Calculated properties

Task: estimate the DFT (LDA) result for LaCo2Ga2 [I4/mmm].
Answer: density of states N(E) averaged over approximately EF ± 0.2 eV 0.553 states/eV per atom

Task: estimate the DFT-r2SCAN result for Ca5Ir19P12 [P-62m].
Answer: stiffness coefficient c11 337 GPa, stiffness coefficient c12 195 GPa, stiffness coefficient c13 153 GPa, stiffness coefficient c33 300 GPa and stiffness coefficient c44 80.6 GPa